Simulation summary

According to DFT-r2SCAN, tetragonal La5Cu4AuAl15 (I4mm, #107) has a volume-normalized absorption cross section of a small nanosphere in water (400–700 nm) of 13 μm²/μm³ and a volume-normalized absorption cross section of a small nanosphere in water (700–1350 nm) of 4.5 μm²/μm³.
At the DFT-r2SCAN level, monoclinic SrAg3As2 (C2/m, #12) shows a volume-normalized absorption cross section of a small nanosphere in water (400–700 nm) of 11 μm²/μm³ and a volume-normalized absorption cross section of a small nanosphere in water (700–1350 nm) of 4.8 μm²/μm³.
At the r²SCAN+rVV10 level, monoclinic Y6Sb5S (C2/m, #12) shows a volume-normalized absorption cross section of a small nanosphere in water (400–700 nm) of 12 μm²/μm³ and a volume-normalized absorption cross section of a small nanosphere in water (700–1350 nm) of 4.2 μm²/μm³.
At the DFT-r2SCAN level, ScAs (P63/mmc) shows a volume-normalized absorption cross section of a small nanosphere in water (400–700 nm) of 12 μm²/μm³ and a volume-normalized absorption cross section of a small nanosphere in water (700–1350 nm) of 4.9 μm²/μm³.
At the DFT-r2SCAN level, hexagonal Ni2Zn3In (P6/mmm, #191) shows a volume-normalized absorption cross section of a small nanosphere in water (400–700 nm) of 13 μm²/μm³ and a volume-normalized absorption cross section of a small nanosphere in water (700–1350 nm) of 9.4 μm²/μm³.
At the DFT-r2SCAN level, tetragonal LaPdGa5 (P4/mmm, #123) shows a volume-normalized absorption cross section of a small nanosphere in water (400–700 nm) of 14 μm²/μm³ and a volume-normalized absorption cross section of a small nanosphere in water (700–1350 nm) of 4.2 μm²/μm³.
According to DFT-r2SCAN, rhombohedral Y2Cu12Al5 (R-3m, #166) has a volume-normalized absorption cross section of a small nanosphere in water (400–700 nm) of 24 μm²/μm³ and a volume-normalized absorption cross section of a small nanosphere in water (700–1350 nm) of 3.3 μm²/μm³.
At the DFT-r2SCAN level, orthorhombic Cu4ZnSi (Cmcm, #63) shows a volume-normalized absorption cross section of a small nanosphere in water (400–700 nm) of 21 μm²/μm³ and a volume-normalized absorption cross section of a small nanosphere in water (700–1350 nm) of 2.4 μm²/μm³.
According to DFT-r2SCAN, tetragonal TaRh2Au (P4/mmm, #123) has a volume-normalized absorption cross section of a small nanosphere in water (400–700 nm) of 6.2 μm²/μm³ and a volume-normalized absorption cross section of a small nanosphere in water (700–1350 nm) of 2.3 μm²/μm³.
At the DFT-r2SCAN level, LaCu2Al4Si (P4/nmm) shows a volume-normalized absorption cross section of a small nanosphere in water (400–700 nm) of 11 μm²/μm³ and a volume-normalized absorption cross section of a small nanosphere in water (700–1350 nm) of 5.3 μm²/μm³.
At the DFT-r2SCAN level, orthorhombic Sc2Rh5Ga (Pbam, #55) shows a volume-normalized absorption cross section of a small nanosphere in water (400–700 nm) of 11 μm²/μm³ and a volume-normalized absorption cross section of a small nanosphere in water (700–1350 nm) of 5.9 μm²/μm³.
At the DFT-r2SCAN level, monoclinic LaRuIn (C2/m, #12) shows a volume-normalized absorption cross section of a small nanosphere in water (400–700 nm) of 15 μm²/μm³ and a volume-normalized absorption cross section of a small nanosphere in water (700–1350 nm) of 7.4 μm²/μm³.